With vdW-DF3-opt2, we obtain for InTe (P63/mmc) a unit-cell volume of 287.7 Å³, a number of atoms in the cell of 8 and a volume per atom of 35.96 Å³.

With r2SCAN+rVV10, we obtain for Li6OF4 (R-3m) a unit-cell volume (hexagonal axes) of 587.4 Å³, a number of formula units Z of 6 and a volume per atom of 8.900 Å³.

Calculations on Fe6GaSn (P4/mmm) with PBEsol yield a unit-cell volume (8 atoms) of 97.33 Å³.

Calculations on MoTiSiGe3 (C2) with PBEsol yield a unit-cell volume of 177.1 Å³ and a number of formula units Z of 2.

Calculations on CrInSe3 (Cmc21) with r2SCAN+rVV10 yield a unit-cell volume (Z = 4) of 476.4 Å³.

Calculations on AgAuSb2Te2 (Cc) with r2SCAN+rVV10 yield a unit-cell volume of 665.0 Å³ and a number of formula units Z of 4.

With PET-OMAD-S (machine-learned potential), we obtain for rock-salt PbS a unit-cell volume of 205.9 Å³, a number of atoms in the cell of 8 and a volume per atom of 25.74 Å³.

With PET-MAD-S 1.6+D3(BJ) (machine-learned potential), we obtain for ZnSe (P63mc) a unit-cell volume (Z = 8) of 357.5 Å³.